Simulation summary

Calculations on orthorhombic Co4Ta3B7 [Cmcm] with r²SCAN yield an energy above the convex hull of 7 meV atom⁻¹, a cohesive energy of 6.72 eV atom⁻¹, a density of states at the Fermi energy of 0.35 per eV per atom, a bare electronic specific heat coefficient γ of 11.6 mJ/(mol K²), a calculated density of 11.12 g/cm3 and a formation enthalpy with spin-orbit coupling of -0.572 eV atom⁻¹.
With r²SCAN, we obtain for triclinic Ir6RuFe2 [P-1] an energy above the convex hull of 74 meV atom⁻¹, a cohesive energy of 6.52 eV atom⁻¹, a density of states at the Fermi energy of 0.96 per eV per atom, a bare electronic specific heat coefficient γ of 20.34 mJ/(mol K²), a calculated density of 18.36 g/cm3 and a formation enthalpy with spin-orbit coupling of -0.045 eV atom⁻¹.
Calculations on KPbCu2Br6 [P1] with r²SCAN+rVV10 yield an energy above the convex hull of 45 meV atom⁻¹, a cohesive energy of 3.00 eV atom⁻¹, a density of states at the Fermi energy of 0.13 per eV per atom, a bare electronic specific heat coefficient γ of 3.0 mJ/(mol K²), a calculated density of 5.32 g/cm3 and a formation enthalpy with spin-orbit coupling of -0.852 eV atom⁻¹.
With r²SCAN, we obtain for orthorhombic niobium dioxide (NbO2) [Pbca] an energy above the convex hull of 53 meV atom⁻¹, a cohesive energy of 6.78 eV atom⁻¹, a density of states at the Fermi energy of 0.11 per eV per atom, a bare electronic specific heat coefficient γ of 0.81 mJ/(mol K²) and a calculated density of 6.33 g/cm3. Measurements on NbO2 (I41/a) find a density of 5.9 g/cm³ (single crystal, 293 K). Measurements on NbO2 (tetragonal, I41/a) find a cohesive energy of 6.9272 eV per atom (0 K).
Calculations on Ba4Ga3Si20 [Pm-3n] with r²SCAN yield an energy above the convex hull of 8 meV atom⁻¹, a cohesive energy of 4.30 eV atom⁻¹, a density of states at the Fermi energy of 0.59 per eV per atom, a bare electronic specific heat coefficient γ of 37.3 mJ/(mol K²) and a calculated density of 3.87 g/cm3.
With r²SCAN, we obtain for hexagonal Al5Si [P-62m] an energy above the convex hull of 131 meV atom⁻¹, a cohesive energy of 3.64 eV atom⁻¹, a density of states at the Fermi energy of 0.39 per eV per atom, a bare electronic specific heat coefficient γ of 5.52 mJ/(mol K²) and a calculated density of 2.89 g/cm3.
Calculations on orthorhombic CuPd8Sb2 [Immm] with r²SCAN yield an energy above the convex hull of 15 meV atom⁻¹, a cohesive energy of 4.12 eV atom⁻¹, a density of states at the Fermi energy of 0.31 per eV per atom, a bare electronic specific heat coefficient γ of 8.1 mJ/(mol K²), a calculated density of 10.86 g/cm3 and a formation enthalpy with spin-orbit coupling of -0.319 eV atom⁻¹.
With r²SCAN+U+rVV10, we obtain for monoclinic NiTl2I6 [C2/m] an energy above the convex hull of 118 meV atom⁻¹, a density of states at the Fermi energy of 0.49 per eV per atom, a bare electronic specific heat coefficient γ of 10.35 mJ/(mol K²), a calculated density of 6.54 g/cm3 and a formation enthalpy with spin-orbit coupling of -0.278 eV atom⁻¹.
With r²SCAN+U+rVV10, we obtain for trigonal NiLiCs2Cl6 [P-3m1] an energy above the convex hull of 43 meV atom⁻¹, a density of states at the Fermi energy of 0.37 per eV per atom, a bare electronic specific heat coefficient γ of 8.7 mJ/(mol K²) and a calculated density of 3.53 g/cm3.
With r²SCAN, we obtain for orthorhombic ordered Hf0.25Ti0.75 [Pmmn] an energy above the convex hull of 44 meV atom⁻¹, a cohesive energy of 5.07 eV atom⁻¹, a density of states at the Fermi energy of 0.84 per eV per atom, a bare electronic specific heat coefficient γ of 1.99 mJ/(mol K²), a calculated density of 7.20 g/cm3 and a formation enthalpy with spin-orbit coupling of 0.027 eV atom⁻¹.
Calculations on tetragonal Ga2YLa [P4/mmm] with r²SCAN yield an energy above the convex hull of 80 meV atom⁻¹, a cohesive energy of 4.08 eV atom⁻¹, a density of states at the Fermi energy of 0.48 per eV per atom, a bare electronic specific heat coefficient γ of 4.48 mJ/(mol K²) and a calculated density of 6.18 g/cm3.
Calculations on hexagonal Al3Zr2Hf2 [P6/mmm] with r²SCAN yield an energy above the convex hull of 26 meV atom⁻¹, a cohesive energy of 5.45 eV atom⁻¹, a density of states at the Fermi energy of 0.46 per eV per atom, a bare electronic specific heat coefficient γ of 7.49 mJ/(mol K²), a calculated density of 7.57 g/cm3 and a formation enthalpy with spin-orbit coupling of -0.463 eV atom⁻¹.
Calculations on VMoB2 [Amm2] with r²SCAN yield an energy above the convex hull of 0.0 meV atom⁻¹, a cohesive energy of 6.41 eV atom⁻¹, a density of states at the Fermi energy of 0.44 per eV per atom, a bare electronic specific heat coefficient γ of 4.16 mJ/(mol K²) and a calculated density of 7.25 g/cm3.
With r²SCAN, we obtain for BaCu8Zn4 [I4/mmm] an energy above the convex hull of 108 meV atom⁻¹, a cohesive energy of 3.01 eV atom⁻¹, a density of states at the Fermi energy of 0.45 per eV per atom, a bare electronic specific heat coefficient γ of 13.9 mJ/(mol K²) and a calculated density of 7.75 g/cm3.
With r²SCAN+rVV10, we obtain for Sm2Te5 [Cmcm] (remark: 4f levels left out) an energy above the convex hull of 1 meV atom⁻¹, a density of states at the Fermi energy of 0.16 per eV per atom, a bare electronic specific heat coefficient γ of 2.66 mJ/(mol K²), a calculated density of 7.34 g/cm3 and a formation enthalpy with spin-orbit coupling of -1.274 eV atom⁻¹.
With r²SCAN, we obtain for hexagonal AlNb3C2 [P6_3/mmc] an energy above the convex hull of 0.0 meV atom⁻¹, a cohesive energy of 6.99 eV atom⁻¹, a density of states at the Fermi energy of 0.24 per eV per atom, a bare electronic specific heat coefficient γ of 3.36 mJ/(mol K²) and a calculated density of 6.79 g/cm3.
With r²SCAN, we obtain for Hf4PdCu [Cmmm] an energy above the convex hull of 6 meV atom⁻¹, a cohesive energy of 5.90 eV atom⁻¹, a density of states at the Fermi energy of 0.61 per eV per atom, a bare electronic specific heat coefficient γ of 8.64 mJ/(mol K²), a calculated density of 12.9 g/cm3 and a formation enthalpy with spin-orbit coupling of -0.330 eV atom⁻¹.
With r²SCAN, we obtain for tetragonal Ta4BaO6 [P4/mmm] an energy above the convex hull of 18 meV atom⁻¹, a cohesive energy of 7.30 eV atom⁻¹, a density of states at the Fermi energy of 0.17 per eV per atom, a bare electronic specific heat coefficient γ of 4.5 mJ/(mol K²), a calculated density of 11.1 g/cm3 and a formation enthalpy with spin-orbit coupling of -2.666 eV atom⁻¹.
Calculations on Mn5Si2 [P41212] with r²SCAN yield an energy above the convex hull of 74 meV atom⁻¹, a cohesive energy of 3.88 eV atom⁻¹, a density of states at the Fermi energy of 0.62 per eV per atom, a bare electronic specific heat coefficient γ of 10.29 mJ/(mol K²) and a calculated density of 6.14 g/cm3. In the lab, it shows a density of 6.353 g/cm³ (low-temperature, Mn5Si2 type).
With r²SCAN, we obtain for tetragonal Cu4Y [I4/mmm] an energy above the convex hull of 91 meV atom⁻¹, a cohesive energy of 4.05 eV atom⁻¹, a density of states at the Fermi energy of 0.40 per eV per atom, a bare electronic specific heat coefficient γ of 4.75 mJ/(mol K²) and a calculated density of 7.49 g/cm3.
With r²SCAN, we obtain for BaGaAsF [P4/nmm] an energy above the convex hull of 93 meV atom⁻¹, a cohesive energy of 4.14 eV atom⁻¹, a density of states at the Fermi energy of 0.16 per eV per atom, a bare electronic specific heat coefficient γ of 1.56 mJ/(mol K²) and a calculated density of 5.56 g/cm3.
Calculations on rhombohedral Al2GaAu4Y [R-3m] with r²SCAN yield an energy above the convex hull of 105 meV atom⁻¹, a cohesive energy of 3.98 eV atom⁻¹, a density of states at the Fermi energy of 0.29 per eV per atom, a bare electronic specific heat coefficient γ of 5.44 mJ/(mol K²), a calculated density of 11.03 g/cm3 and a formation enthalpy with spin-orbit coupling of -0.527 eV atom⁻¹.
Calculations on tetragonal Al2Ti6N [I4/mmm] with r²SCAN yield an energy above the convex hull of 45 meV atom⁻¹, a cohesive energy of 5.14 eV atom⁻¹, a density of states at the Fermi energy of 0.87 per eV per atom, a bare electronic specific heat coefficient γ of 18.45 mJ/(mol K²) and a calculated density of 4.34 g/cm3.
Calculations on tetragonal Pt5ScAs [P4/mmm] with r²SCAN yield an energy above the convex hull of 0.0 meV atom⁻¹, a cohesive energy of 5.86 eV atom⁻¹, a density of states at the Fermi energy of 0.17 per eV per atom, a bare electronic specific heat coefficient γ of 2.73 mJ/(mol K²), a calculated density of 16.03 g/cm3 and a formation enthalpy with spin-orbit coupling of -0.767 eV atom⁻¹.